Calculated properties

formula  space group  functional  result
La4Ni  No. 87  DFT-r2SCAN  shortest La–Ni distance 3.04 Å
HfIr2Zn  No. 123  DFT-r2SCAN  shortest Hf–Ir distance 2.73 Å; shortest Ir–Zn distance 2.73 Å
Pb2UTeO8  No. 14  DFT-r2SCAN  shortest U–O distance 1.85 Å; shortest Te–O distance 1.91 Å; shortest Pb–O distance 2.38 Å
Sr2Ag2TeSeF2  P4mm  DFT-r2SCAN  shortest Sr–F distance 2.50 Å; shortest Ag–Se distance 2.79 Å; shortest Ag–Te distance 2.89 Å
Hf2AgZn16  R3m  DFT-r2SCAN  Zn–Zn nearest-neighbor distance 2.45 Å; shortest Ag–Zn distance 2.65 Å; shortest Hf–Zn distance 2.92 Å
V4Au2CN  No. 164  DFT-r2SCAN  shortest V–N distance 1.99 Å; shortest V–C distance 2.00 Å; shortest V–Au distance 2.81 Å
BaAcNpO6  P-31c  DFT-r2SCAN  shortest Np–O distance 2.02 Å; shortest Ac–O distance 2.50 Å; shortest Ba–O distance 2.73 Å
Hf2RhIrAs2  No. 6  DFT-r2SCAN  shortest Hf–Rh distance 2.61 Å; shortest Rh–As distance 2.61 Å; shortest Ir–As distance 2.62 Å